Formula & Space group & Case & Functional & Result \\
\hline
rhombohedral LaZnPO & R3̄m & at 300 K & r2SCAN & 50% quantile of the κL-weighted phonon frequency distribution 52 cm-1; 90% quantile of the κL-weighted phonon frequency distribution 115 cm-1 \\
monoclinic Mg-In-Ga compound MgIn₃Ga₄ & C2/m & - & r2SCAN & Ga–Ga nearest-neighbor distance 2.69 Å; shortest Mg–Ga distance 2.83 Å; shortest In–Ga distance 2.88 Å \\